Simulation summary

Compound; Symmetry; Functional; Remark; Result
rutile tantalum dioxide; -; DFT (PBEsol); -; "unit cell volume 70.09 Å³; number of formula units Z 2; volume per atom 11.68 Å³"
CdMnSe2; P-3m1, no. 164; DFT (PBEsol); not the ground state; "unit cell volume 83.23 Å³; number of formula units Z 1"
alamosite (lead metasilicate); -; HSEsol; -; unit cell volume (Z = 12) 882.0 Å³
GeInV2; P4/mmm, no. 123; r2SCAN meta-GGA; -; "unit cell volume (4 atoms) 64.05 Å³; volume per atom 16.01 Å³"